crystal; symmetry; case; theory; remark; result
UMoO5; C2/c, #15; -; r2SCAN+U; -; "m(U) 0.20 μB; m(Mo) 1.02 μB"
CrCoPt2; P4/mmm, #123; ε_biax = +4.5% in the (001) plane, all other strains zero; HSE12s; doubtful: it relaxed to a cell whose proportions differ from the given one's by over 8%; magnetic moment per atom 1.66 μB per atom
Ca2MnTa2O8; C2/c, #15; evaluated at temperature T = 300 K; r2SCAN+U; -; "50% thermal conductivity accumulation frequency 55 1/cm; 90% thermal conductivity accumulation frequency 386 1/cm"
Ti2MnNi3Sb3; C2, #5; -; DFT-r2SCAN; -; "ρ 7.41 g/cm³; energy relative to competing phases 12 meV per atom; crystal binding energy relative to isolated atoms 4.34 eV per atom; electronic density of states at the Fermi level N(E_F) 0.50 per eV per atom"
Pd7As2Se2; C2/m, #12; -; DFT-r2SCAN; -; "interband ε_2 at 3 eV 11; interband ε_2 at 5 eV 6.6"
HgGa2Te2; P-6m2; -; DFT-r2SCAN; -; "ρ 6.00 g/cm³; energy relative to competing phases 40 meV per atom; crystal binding energy relative to isolated atoms 2.45 eV per atom"
C10H12O4S; P21, #4; -; r2SCAN+rVV10; -; "per-atom electron population of the occupied C(2p) states 2.9; centroid of the occupied C 2p PDOS (E_VBM = 0) -3.98 eV; per-atom electron population of the occupied H(1s) states 0.7; centroid of the occupied H 1s PDOS (E_VBM = 0) -4.56 eV; per-atom electron population of the occupied O(2p) states 4.6; centroid of the occupied O 2p PDOS (E_VBM = 0) -2.93 eV"
Be2Se3; Pnma; no spin; r2SCAN+rVV10; -; E_form -0.64 eV per atom
RbAg2F7; C2/c, #15; -; DFT-r2SCAN; -; "electric field gradient V_zz at Rb 2.09 ×10²¹ V/m²; EFG asymmetry parameter η at the Rb site 0.14; modulus of the rubidium nuclear quadrupole coupling e²Qq/h 6.74 MHz; highest NQR transition frequency for Rb 3.38 MHz; electric field gradient V_zz at Ag -25.1 ×10²¹ V/m²; EFG asymmetry parameter η at the Ag site 0.03"
1T-PdSe2; P-3m1; -1% uniaxial strain along [0001]; DFT (LDA); -; lowest zone-center optical phonon frequency (negative if imaginary) 115.7 1/cm
In2SnGeTe4; P2/m; -; r2SCAN+rVV10; -; DOS at E_F with SOC 0.41 per eV per atom
EuAu5Ga; I-4m2, #119; -; DFT-r2SCAN; -; "ω_p 3.98 eV; r.m.s. Fermi speed 5.56 ×10⁵ m/s; product of resistivity and mean free path 19.3 ×10⁻¹⁶ Ω m²; ω_p,min 3.92 eV; maximum plasma frequency 4.01 eV; product of resistivity and electron mean free path along the most favourable axis 18.7 ×10⁻¹⁶ Ω m²"